Computed values

r2SCAN gives Sr₃SF₃ (R3̄) a stiffness coefficient c11 of 87.4 GPa, a stiffness coefficient c12 of 32.3 GPa, a stiffness coefficient c13 of 33.0 GPa, a stiffness coefficient c33 of 94.5 GPa, a stiffness coefficient c44 of 33.1 GPa and a stiffness coefficient c14 of 0.1 GPa.

r²SCAN+U+rVV10 predicts that CrCo₅O₁₂ (P1̄) has a stiffness coefficient c11 of 318 GPa, a stiffness coefficient c12 of 104 GPa, a stiffness coefficient c13 of 20.0 GPa, a stiffness coefficient c22 of 346 GPa, a stiffness coefficient c23 of 21.9 GPa and a stiffness coefficient c33 of 49.6 GPa.

r²SCAN+rVV10 gives ordered Rb₂Se₀.₅S₀.₅ (P4/mmm) a stiffness coefficient c11 of 26.5 GPa, a stiffness coefficient c12 of 13.8 GPa, a stiffness coefficient c13 of 12.0 GPa, a stiffness coefficient c33 of 28.8 GPa, a stiffness coefficient c44 of 6.2 GPa and a stiffness coefficient c66 of 8.2 GPa.

r2SCAN gives VPd6Ga (P4/mmm) a stiffness coefficient c11 of 231 GPa, a stiffness coefficient c12 of 156 GPa, a stiffness coefficient c13 of 158 GPa, a stiffness coefficient c33 of 220 GPa, a stiffness coefficient c44 of 92.7 GPa and a stiffness coefficient c66 of 94.9 GPa.